According to r2SCAN+rVV10, Ge4Te3S (space group P2/c, no. 13) has a nearest-neighbour Ge–S distance of 2.41 Å and a nearest-neighbour Ge–Te distance of 2.74 Å. At the optB88-vdW level, GaSn2CuO4 (space group C2/m, no. 12) (uniaxial [001] strain of +1%) shows a volume of 15.1 Å³/atom. At the r2SCAN+rVV10 level, UAg2Tl2Se4 (space group C2/m, no. 12) shows a b-axis hole mass m_h,b of 0.78 m_e, a m_h* (22° from c*) of 12 m_e and a hole effective mass at 2° from [10−1] of 25 m_e. At the r2SCAN+rVV10 level, C6H16F2N4O2 (space group P1) shows an elastic constant C24 of 0.6 GPa, an elastic constant C25 of -0.8 GPa, an elastic constant C26 of 0.7 GPa, an elastic constant C34 of -0.3 GPa, an elastic constant C35 of -5.3 GPa and an elastic constant C36 of 0.6 GPa. According to r2SCAN shifted to the HSE06 gap, BiInNi2Ti2 (space group I-42d, no. 122) has a theoretical absorption onset relative to the band gap of 0.36 eV, a lowest photon energy with direct absorption coefficient α_dir ≥ 10 μm⁻¹ of 1.25 eV, a linear absorption coefficient (direct transitions, 589 nm) of 65 per μm and a limiting efficiency of a 0.5-micrometre-thick solar cell based on the direct absorption spectrum of 11.9 %. According to r²SCAN, GaAl4CuO8 (space group R3m, no. 160) has a lowest optical-branch frequency at the BZ center (negative for an imaginary mode) of 126.8 cm⁻¹. According to r²SCAN, Sr2Al3Si (space group Pmm2) has a worst-axis resistivity scaling figure of merit ρ_0 × λ of 35.6 ×10⁻¹⁶ Ω m². According to r2SCAN+SOC, Li3SbSe4 (space group I-42m, no. 121) has a volume of 25.3 Å³/atom. At the r2SCAN+rVV10 level, Fe3Al2Si4 (010) (Cmcm) deposited on CuAl2 (211) (I4/mcm) shows a work of separation of 2.86 J m-2, a smallest cross-interface atomic separation of 2.39 Å and a ΔΦ (Fe3Al2Si4 relative to CuAl2) of -0.263 eV. At the HSE06 level, MoPt2Se3Te3 (space group Cm) shows a highest spin moment of any atom of 2.263 μB. Experiment gives Mo3Gd2O12 (phase not stated) a density of 4.58 g/cm³ (single crystal). According to r2SCAN+U, Mo3Gd2O12 (space group C2/c, no. 15) has a crystal density of 5.63 g/cm3 and a signed distance to the hull of all other phases (positive above) of -20 meV atom⁻¹. According to r2SCAN with HSE06 band edges, the point defect Zr(Y) in scheelite-type VYO4 (remark: further charges may be stable) has an emission FWHM at 300 K for hole capture in charge state 0 of 0.64 eV. At the r2SCAN+rVV10 level, C2H6TeI2 (space group C2/c) shows an electron effective mass m_n* (density of states) of 2.2 m_e, a 300 K effective density of conduction-band states N_C of 8.3e+19 cm^-3, a spacing of the two lowest CBs of 0.00 eV, a m_h* of 0.43 m_e, a hole DOS mass m_dh of 3.0 m_e and a 300 K effective density of valence-band states N_V of 1.3e+20 cm^-3. According to r2SCAN+rVV10, C15H6BrNO3 (space group P-1) has a nearest-neighbour H–O distance of 1.00 Å, a nearest-neighbour C–H distance of 1.08 Å, a nearest-neighbour C–N distance of 1.16 Å, a nearest-neighbour C–O distance of 1.22 Å, a smallest carbon–carbon separation d_min of 1.37 Å and a nearest-neighbour C–Br distance of 1.88 Å. At the r²SCAN level, migration of the Au interstitial in HfSiO4 (zircon-type, q=-1) (remark: this method missed its lab check) shows a migration energy along the [0 0 1] direction of 0.39 eV. At the SCAN+rVV10 level, the point defect Sb(S) in Mo3NbSSe7 (space group P3m1, no. 156) (1-in-4 replacement) shows a near-Fermi-level density of states (DOS, window half-width ≈ 0.4 eV) of 0.286 states/eV per atom. According to r²SCAN, SrRh2Ga5 (space group Immm) has a worst-axis resistivity scaling figure of merit ρ_0 × λ of 17.3 ×10⁻¹⁶ Ω m². According to MACE-MPA-0 (machine-learned potential), AlSc3O (space group Pm-3m, no. 221) (+3% (111) biaxial strain) has a volume of 17.8 Å³/atom. According to HSEsol, NbCuNa2S4 (space group I-42m, no. 121) (remark: without LO-TO splitting) has a highest phonon wavenumber at q = 0 (without LO–TO splitting) of 428 cm⁻¹. At the r²SCAN level, NiTaB (space group Cmcm, no. 63) shows a principal component of the electric field gradient at the tantalum site of -5.57 ×10²¹ V/m², an asymmetry parameter of the electric field gradient at Ta of 0.65, an unsigned quadrupole coupling constant (QCC) of Ta of 427 MHz, a maximum tantalum nuclear quadrupole resonance (NQR) frequency of 87.5 MHz, a principal component of the electric field gradient at the nickel site of 2.44 ×10²¹ V/m² and an asymmetry parameter of the electric field gradient at Ni of 0.10. According to r2SCAN + spin-orbit coupling, conduction electrons in Bi4Mg5Sr (space group P-3m1, no. 164) (remark: The undoped crystal's own electrons and holes change the coefficient by 10 μV/K or more up to 10¹⁹ per cm³ at 300 K, up to 10²⁰ at 600 K and up to 10²⁰ at 900 K, and the second set's often at heavier doping and lower temperature too. Those values hang on the gap, and on giving electrons and holes the same relaxation time. r2SCAN usually makes a gap too narrow. HSE06 gives these bands no gap) has a Seebeck coefficient S at T = 600 K and doping concentration 1e+18 cm⁻³ of -93 μV/K, a Seebeck coefficient S at T = 600 K and doping concentration 1e+19 cm⁻³ of -135 μV/K, a Seebeck coefficient S at T = 600 K and doping concentration 1e+20 cm⁻³ of -180 μV/K and a Seebeck coefficient S at T = 600 K and doping concentration 1e+21 cm⁻³ of -39 μV/K. According to PBEsol, ZnMg2S3 (space group P-3m1, no. 164) (remark: without LO-TO splitting) has a highest phonon wavenumber at q = 0 (without LO–TO splitting) of 379 cm⁻¹. At the r2SCAN+rVV10 shifted to the HSE06 gap level, Rb3TlNp3S8 (space group R-3m) shows a n_∞ of 2.68, a clamped-ion dielectric permittivity ε(∞) of 7.17, a refractive index at a wavelength of 589 nm of 2.55, a long-wavelength refractive-index anisotropy of 0.638, a birefringence (λ = 589 nm) of 0.233 and a lowest photon energy with direct absorption coefficient α_dir ≥ 1 μm⁻¹ of 0.88 eV. At the HSE06 level, a (001)-oriented AuCsTeSe2 surface (space group C2/c, no. 15) (thickness t = 3.6 Å) shows an E_surf of 0.07 J m-2. According to r²SCAN, TaSb3O8 (space group Pc, no. 7) has a valence-band separation E_v1 − E_v2 of 0.00 eV. According to PET-OMAD-S (machine-learned potential), WC-type ZrSe has a volume of 19.4 Å³/atom. According to r²SCAN, Ni6Ca2P5 (space group I4/mmm, no. 139) has a lightness (L*) of 71, an a* of -1, a CIELAB b* of 6 and a CIELAB chroma C* of 6. According to r2SCAN+rVV10, Ir3Si (001) (I4/mcm) deposited on Bi2GeTe4 (0001) (R-3m) (remark: this method failed a lab check: work of separation) has a work of separation of 2.08 J m-2. According to mBEEF, SrCa4CdSe6 (space group C2/m) (-3.6% biaxial strain in the (010) plane) has a volume of 25.9 Å³/atom. According to optB88-vdW, ScSI (space group R-3m, no. 166) has an orientationally averaged effective hole mass (harmonic average) of 0.658 m_e, a Hill shear modulus of 11.27 GPa, a polycrystalline Young's modulus (Hill) of 30.23 GPa, an elastic constant C11 of 55.96 GPa and an elastic constant C12 of 35.64 GPa. At the r2SCAN+U level, V5Fe3O16 (space group P2, no. 3) shows a nearest-neighbour V–O distance of 1.74 Å and a nearest-neighbour Fe–O distance of 1.93 Å. According to r²SCAN, Mn substituting for Cu in Zr2CuP (space group Amm2) (1 in 7) has an a-axis lattice constant of 3.689 Å, a unit-cell edge length b of 3.708 Å, a c-axis length of 9.987 Å, a ⟨d⟩ from the doped site to its 2 NNs of 2.395 Å and a ΔV_atom/V_atom of -0.084 %.